Simulation summary

When tetragonal CoPt(001) grown on spinel ZnRh$_2$O$_4$(100) is calculated with r2SCAN+rVV10, the shortest film–substrate distance is 1.84 Å and the interfacial dipole energy is -0.764 eV.

When intermetallic BaGa$_3$In [I4mm] is calculated with DFT (r2SCAN), the ΔH$_f$ is -0.48 eV per atom.

When the cesium potassium terbium fluoride Cs$_2$KTbF$_6$ [I4/m] is calculated with DFT (r2SCAN), the nearest-neighbour bond length d(Tb–F) is 2.19 Å, the nearest-neighbour bond length d(K–F) is 2.58 Å and the nearest-neighbour bond length d(Cs–F) is 3.10 Å.

When Ge3VCl9 [Cc] is calculated with r2SCAN+U+rVV10, the ΔH$_f$ is -1.02 eV per atom.